compound; space group; functional; volume of the conventional unit cell [Å³]; number of formula units Z; volume per atom [Å³]
MnFeSn4; I422; r2SCAN; 240.0; 2; 20.00